DFT results

Calculations on PdPtS2 (space group Pmna) (at 300 K) with r2SCAN meta-GGA yield a cubic forces at classical thermal displacements percent of harmonic of 15, a four phonon percent of heat carrying phonons scattering of 13 and a tunnelling percent of conductivity of 0.00.